Simulation summary

Compound; Space group; Functional; Remark; Result
trigonal TiTaInC; P-3m1; DFT (r2SCAN); -; unit cell volume (Z = 2) 122.1 Å³
tetragonal Pu2O2ICl; P4mm; DFT (PBEsol); -; "unit cell volume 121.5 Å³; number of formula units Z 1; volume per atom 20.24 Å³"
tetragonal Li2PbNb2O7; I4/mmm; DFT (PBEsol); -; "unit cell volume 281.9 Å³; number of atoms in the cell 24"
monoclinic La4AgAlSn2; C2/m; revPBE; -; "unit cell volume 471.2 Å³; number of atoms in the cell 16"
orthorhombic Cu2TiSeTe2; Cmc2_1; DFT (PBEsol); -; "unit cell volume 490.0 Å³; number of formula units Z 4"
Sr23InZr4O32; Cmmm; r2SCAN0; -; "unit cell volume 2054 Å³; number of atoms in the cell 120; volume per atom 17.12 Å³"
Ni3Pt5; P-3m1; DFT (r2SCAN); -; unit cell volume (24 atoms) 333.8 Å³
orthorhombic Ti2SnO6; Ima2; DFT (r2SCAN); doubtful: two programs disagree under PBEsol; "unit cell volume (Z = 4) 659.2 Å³; volume per atom 18.31 Å³"
orthorhombic HfNb4O8; Cmce; DFT (r2SCAN); -; "unit cell volume (52 atoms) 637.5 Å³; volume per atom 12.26 Å³"
simple cubic Sb; -; rSCAN; -; "unit cell volume 29.60 Å³; number of atoms in the cell 1"
tetragonal Ti2Ta2N3; I4/mmm; DFT (PBEsol); -; "unit cell volume 154.7 Å³; number of atoms in the cell 14"
Rb6Na2Au4Bi3Sb; Cm; DFT (r2SCAN); -; "unit cell volume 1159 Å³; number of atoms in the cell 32"
orthorhombic ZnBeGeO4; Pnma; DFT (r2SCAN); -; unit cell volume (28 atoms) 260.7 Å³
tetragonal HfZr15O32; I-42m; DFT (r2SCAN); -; "unit cell volume 1084 Å³; number of formula units Z 2"
rhombohedral Zr2W2C3; R-3m; DFT (PBEsol); -; "unit cell volume (hexagonal axes) 260.7 Å³; number of atoms in the cell 21"
CrSiTeO7; P-1; r2SCAN+rVV10; -; "unit cell volume 496.8 Å³; number of atoms in the cell 40"